First-principles data

| formula | symmetry | case | functional | remark | highest phonon wavenumber at q = 0 (without LO–TO splitting) [cm⁻¹] |
|---|---|---|---|---|---|
| Hf2V3Co | R-3m | -1% axial strain in the [11-20] direction | DFT-PBEsol | without LO-TO splitting | 332 |